Computed values

Q: What does PET-OMat-S (machine-learned potential) give for ilmenite-type LiNbO3 (R-3) (+4.5% shear strain between [1-100] and [11-20])?
A: The E(ε) − E(0) is 3.603 meV atom⁻¹ and the shear stress τ is 2.196 GPa.

Q: What does BEEF-vdW give for hexagonal ordered RbGaSi0.5Ge0.5 (P-6m2) (+3% (0001) biaxial strain)?
A: The E(ε) − E(0) is 14.99 meV atom⁻¹ and the average in-plane stress (σ_xx + σ_yy)/2 (tensile > 0) is 2.247 GPa.